Calculated properties

Ca2LaMg5 in I4/mmm by r2SCAN meta-GGA -> real dielectric function ε1(633 nm) -11, imaginary part of the dielectric function at 633 nm 19
Ge3MoV12 in Pmmm by r2SCAN meta-GGA -> real dielectric function ε1(633 nm) -3.6, imaginary part of the dielectric function at 633 nm 28
AuLaMgPt in R3m by r2SCAN meta-GGA -> real dielectric function ε1(633 nm) -4.0, imaginary part of the dielectric function at 633 nm 15
Ba3InZn2 in P4/mmm by r2SCAN meta-GGA -> real dielectric function ε1(633 nm) -7.2, imaginary part of the dielectric function at 633 nm 14
Au7Cu5Sr in Imm2 by r2SCAN meta-GGA -> real dielectric function ε1(633 nm) -10, imaginary part of the dielectric function at 633 nm 11
RuS4Ta in Amm2 by r²SCAN+rVV10 -> real dielectric function ε1(633 nm) 17, imaginary part of the dielectric function at 633 nm 6.0
GeLaPPd2 in I4mm by r2SCAN meta-GGA -> real dielectric function ε1(633 nm) 3.8, imaginary part of the dielectric function at 633 nm 15
CuPdSb2Sr2 in P-6m2 by r²SCAN+rVV10 -> real dielectric function ε1(633 nm) 8.1, imaginary part of the dielectric function at 633 nm 12
Mo3NPd2 in P4132 by r2SCAN meta-GGA -> real dielectric function ε1(633 nm) -3.3, imaginary part of the dielectric function at 633 nm 44
AlNTi3 in Cmcm by r2SCAN meta-GGA -> real dielectric function ε1(633 nm) 2.4, imaginary part of the dielectric function at 633 nm 20
Cu3AsS4 in I-42m by r2SCAN meta-GGA -> real dielectric function ε1(633 nm) 8.9, imaginary part of the dielectric function at 633 nm 5.3
CaGe2LaRh in C2/m by r2SCAN meta-GGA -> real dielectric function ε1(633 nm) 3.5, imaginary part of the dielectric function at 633 nm 14
AuSe3Te4Y8 in R-3m by r²SCAN+rVV10 -> real dielectric function ε1(633 nm) 0.14, imaginary part of the dielectric function at 633 nm 7.1
ordered ScSe0.75S0.25 in Cmmm by r2SCAN meta-GGA -> real dielectric function ε1(633 nm) -5.4, imaginary part of the dielectric function at 633 nm 6.0
C2NbSc2 in R-3m by r2SCAN meta-GGA -> real dielectric function ε1(633 nm) 0.78, imaginary part of the dielectric function at 633 nm 11
Ca2Pd3Sn4Zn in P-4m2 by r2SCAN meta-GGA -> real dielectric function ε1(633 nm) -8.5, imaginary part of the dielectric function at 633 nm 9.8
ZrPd7As2 in I4/mmm by r2SCAN meta-GGA -> real dielectric function ε1(633 nm) 1.5, imaginary part of the dielectric function at 633 nm 30
Al3Ga2Hf in P-4m2 by r2SCAN meta-GGA -> real dielectric function ε1(633 nm) 0.70, imaginary part of the dielectric function at 633 nm 33
AlPtScZn in F-43m by r2SCAN meta-GGA -> real dielectric function ε1(633 nm) -6.4, imaginary part of the dielectric function at 633 nm 15
MgS8Sc6 in Fm-3m by r2SCAN meta-GGA -> real dielectric function ε1(633 nm) -0.64, imaginary part of the dielectric function at 633 nm 1.3
La2PdAg in P21/m by r2SCAN meta-GGA -> real dielectric function ε1(633 nm) -3.6, imaginary part of the dielectric function at 633 nm 12
YbZn13 in Fm-3c by r2SCAN meta-GGA -> real dielectric function ε1(633 nm) -3.5, imaginary part of the dielectric function at 633 nm 45
Li2Mg6Pd in P-3m1 by r2SCAN meta-GGA -> real dielectric function ε1(633 nm) -20, imaginary part of the dielectric function at 633 nm 19
CaCu5Mg7 in Imm2 by r2SCAN meta-GGA -> real dielectric function ε1(633 nm) -17, imaginary part of the dielectric function at 633 nm 7.8
GaIn4Mg4 in I4/mmm by r2SCAN meta-GGA -> real dielectric function ε1(633 nm) -39, imaginary part of the dielectric function at 633 nm 17
ScHfPd4Si2 in Amm2 by r2SCAN meta-GGA -> real dielectric function ε1(633 nm) 3.4, imaginary part of the dielectric function at 633 nm 19
Cd2NdPd in Cmcm by r2SCAN meta-GGA -> real dielectric function ε1(633 nm) 2.7, imaginary part of the dielectric function at 633 nm 24
CHf2Pb MAX phase by r2SCAN meta-GGA -> real dielectric function ε1(633 nm) 3.4, imaginary part of the dielectric function at 633 nm 15
In12Bi3Sb in P4/mmm by r²SCAN+rVV10 -> real dielectric function ε1(633 nm) -31, imaginary part of the dielectric function at 633 nm 21
Ge4Ho4InNi2 in C2/m by r2SCAN meta-GGA -> real dielectric function ε1(633 nm) 5.8, imaginary part of the dielectric function at 633 nm 21
B3C4Lu4 in P-1 by r2SCAN meta-GGA -> real dielectric function ε1(633 nm) 4.7, imaginary part of the dielectric function at 633 nm 8.4
Li2MgPd2ZnGa2 in P-4m2 by r2SCAN meta-GGA -> real dielectric function ε1(633 nm) -11, imaginary part of the dielectric function at 633 nm 3.8